Calculated properties

formula	symmetry	method	result
Ca$_{3}$AgGe$_{3}$	C2/m, monoclinic	DFT (r2SCAN)	⟨V$_{Bader}$⟩(Ca) 14.9 Å^3; ⟨V$_{Bader}$⟩(Ag) 24.8 Å^3; ⟨V$_{Bader}$⟩(Ge) 31.5 Å^3
RbTlAs$_{2}$O$_{6}$	C2/c, monoclinic	DFT (r2SCAN)	⟨V$_{Bader}$⟩(Rb) 25.5 Å^3; ⟨V$_{Bader}$⟩(Tl) 26.8 Å^3; ⟨V$_{Bader}$⟩(As) 8.7 Å^3; ⟨V$_{Bader}$⟩(O) 17.7 Å^3